First-principles data

At the r2SCAN level, TbNiGa2 intermetallic [Cmcm] shows a terbium 5d density of states at the Fermi energy per eV per terbium atom of 0.55, a nickel 3d density of states at the Fermi energy per eV per nickel atom of 0.29, a gallium 4s density of states at the Fermi energy per eV per gallium atom of 0.020 and a gallium 4p density of states at the Fermi energy per eV per gallium atom of 0.25. According to r2SCAN, MgZrAgZn intermetallic [F-43m] has a zirconium 4d density of states at the Fermi energy per eV per zirconium atom of 1.02, a silver 4d density of states at the Fermi energy per eV per silver atom of 0.073 and a zinc 3d density of states at the Fermi energy per eV per zinc atom of 0.011. According to r2SCAN, Mg16Al12Ge (magnesium aluminum germanide) [Cm] has an aluminum 3p density of states at the Fermi energy per eV per aluminum atom of 0.33, a germanium 4s density of states at the Fermi energy per eV per germanium atom of 0.12 and a germanium 4p density of states at the Fermi energy per eV per germanium atom of 0.41. At the r2SCAN level, VNi4Pt3 intermetallic [I4/mmm] shows a vanadium 3d density of states at the Fermi energy per eV per vanadium atom of 1.44, a nickel 3d density of states at the Fermi energy per eV per nickel atom of 0.69 and a platinum 5d density of states at the Fermi energy per eV per platinum atom of 0.46. At the r2SCAN level, Ta4Au2CN [P-3m1] shows a tantalum 5d density of states at the Fermi energy per eV per tantalum atom of 0.62, a gold 5d density of states at the Fermi energy per eV per gold atom of 0.15, a carbon 2p density of states at the Fermi energy per eV per carbon atom of 0.084 and a nitrogen 2p density of states at the Fermi energy per eV per nitrogen atom of 0.12. At the r2SCAN level, BaPt5Ga2 intermetallic [Immm] shows a barium 5d density of states at the Fermi energy per eV per barium atom of 0.23, a platinum 5d density of states at the Fermi energy per eV per platinum atom of 0.24, a gallium 4s density of states at the Fermi energy per eV per gallium atom of 0.064 and a gallium 4p density of states at the Fermi energy per eV per gallium atom of 0.23. At the r2SCAN level, Ni21Zn2B20 (nickel zinc boride) [I4/mmm] shows a nickel 3d density of states at the Fermi energy per eV per nickel atom of 0.39, a zinc 3d density of states at the Fermi energy per eV per zinc atom of 0.005 and a boron 2p density of states at the Fermi energy per eV per boron atom of 0.14. According to r2SCAN, Sc2CoSn2 [C2/m] has a scandium 3d density of states at the Fermi energy per eV per scandium atom of 0.52, a cobalt 3d density of states at the Fermi energy per eV per cobalt atom of 0.59, a tin 5s density of states at the Fermi energy per eV per tin atom of 0.012 and a tin 5p density of states at the Fermi energy per eV per tin atom of 0.18. At the r2SCAN level, YFeGa4 intermetallic [P2_1/m] shows an yttrium 4d density of states at the Fermi energy per eV per yttrium atom of 0.29, an iron 3d density of states at the Fermi energy per eV per iron atom of 0.73, a gallium 4s density of states at the Fermi energy per eV per gallium atom of 0.041 and a gallium 4p density of states at the Fermi energy per eV per gallium atom of 0.15. According to r2SCAN+rVV10, YFe intermetallic [R-3m] has an yttrium 4d density of states at the Fermi energy per eV per yttrium atom of 0.66 and an iron 3d density of states at the Fermi energy per eV per iron atom of 0.76. According to r2SCAN, LaY2Ni9 intermetallic [R-3m] has a lanthanum 5d density of states at the Fermi energy per eV per lanthanum atom of 0.43, a lanthanum 4f density of states at the Fermi energy per eV per lanthanum atom of 0.060, an yttrium 4d density of states at the Fermi energy per eV per yttrium atom of 0.42 and a nickel 3d density of states at the Fermi energy per eV per nickel atom of 0.76. At the r2SCAN level, Sc6CoIn2 intermetallic [P-62m] shows a scandium 3d density of states at the Fermi energy per eV per scandium atom of 0.63, a cobalt 3d density of states at the Fermi energy per eV per cobalt atom of 0.16, an indium 5s density of states at the Fermi energy per eV per indium atom of 0.016 and an indium 5p density of states at the Fermi energy per eV per indium atom of 0.22. At the r2SCAN level, Sr2Cu5Si3 (strontium copper silicide) [Ibam] shows a strontium 4d density of states at the Fermi energy per eV per strontium atom of 0.42, a copper 3d density of states at the Fermi energy per eV per copper atom of 0.12 and a silicon 3p density of states at the Fermi energy per eV per silicon atom of 0.51. At the r2SCAN level, Pr2BiO2 (praseodymium bismuth oxide) [I4/mmm] shows a praseodymium 5d density of states at the Fermi energy per eV per praseodymium atom of 0.060, a bismuth 6s density of states at the Fermi energy per eV per bismuth atom of 0.012, a bismuth 6p density of states at the Fermi energy per eV per bismuth atom of 0.51 and an oxygen 2p density of states at the Fermi energy per eV per oxygen atom of 0.014. At the r2SCAN level, YZn2 intermetallic [Imma] shows an yttrium 4d density of states at the Fermi energy per eV per yttrium atom of 1.04 and a zinc 3d density of states at the Fermi energy per eV per zinc atom of 0.011. According to r2SCAN, HfRh [Pm-3m] has a hafnium 5d density of states at the Fermi energy per eV per hafnium atom of 0.76 and a rhodium 4d density of states at the Fermi energy per eV per rhodium atom of 0.69. At the r2SCAN level, CoZn8 [I4/mmm] shows a cobalt 3d density of states at the Fermi energy per eV per cobalt atom of 0.66 and a zinc 3d density of states at the Fermi energy per eV per zinc atom of 0.005. According to r2SCAN, HfFe5P3 [P21/m] has a hafnium 5d density of states at the Fermi energy per eV per hafnium atom of 0.36, an iron 3d density of states at the Fermi energy per eV per iron atom of 0.55 and a phosphorus 3p density of states at the Fermi energy per eV per phosphorus atom of 0.092. According to r2SCAN, Ca5Ni2As [I4/mcm] has a calcium 3d density of states at the Fermi energy per eV per calcium atom of 0.23, a nickel 3d density of states at the Fermi energy per eV per nickel atom of 0.27, an arsenic 4s density of states at the Fermi energy per eV per arsenic atom of 0.007 and an arsenic 4p density of states at the Fermi energy per eV per arsenic atom of 0.17. At the r2SCAN level, Ba6IrAg2 intermetallic [P2_1/c] shows a barium 5d density of states at the Fermi energy per eV per barium atom of 0.69, an iridium 5d density of states at the Fermi energy per eV per iridium atom of 0.13 and a silver 4d density of states at the Fermi energy per eV per silver atom of 0.017. At the r2SCAN level, Fe14GaSi (iron gallium silicide) [P4/mmm] shows an iron 3d density of states at the Fermi energy per eV per iron atom of 0.44, a gallium 4s density of states at the Fermi energy per eV per gallium atom of 0.074, a gallium 4p density of states at the Fermi energy per eV per gallium atom of 0.18 and a silicon 3p density of states at the Fermi energy per eV per silicon atom of 0.31. At the r2SCAN level, MgNi4P2 (magnesium nickel phosphide) [R-3m] shows a nickel 3d density of states at the Fermi energy per eV per nickel atom of 0.58 and a phosphorus 3p density of states at the Fermi energy per eV per phosphorus atom of 0.44. According to r2SCAN, LaYAgIn intermetallic [F-43m] has a lanthanum 5d density of states at the Fermi energy per eV per lanthanum atom of 1.27, a lanthanum 4f density of states at the Fermi energy per eV per lanthanum atom of 0.072, an yttrium 4d density of states at the Fermi energy per eV per yttrium atom of 1.25, a silver 4d density of states at the Fermi energy per eV per silver atom of 0.094, an indium 5s density of states at the Fermi energy per eV per indium atom of 0.028 and an indium 5p density of states at the Fermi energy per eV per indium atom of 0.15. According to r2SCAN, CaMg2Pt intermetallic [Cmcm] has a calcium 3d density of states at the Fermi energy per eV per calcium atom of 0.57 and a platinum 5d density of states at the Fermi energy per eV per platinum atom of 0.15.